Cd5S3Se2 in Immm by r²SCAN -> conventional cell volume 428.3 Å³, number of atoms in the cell 20
tetragonal LiBeAs in P4/nmm by r²SCAN -> conventional cell volume 86.52 Å³, number of atoms in the cell 6, volume per atom 14.42 Å³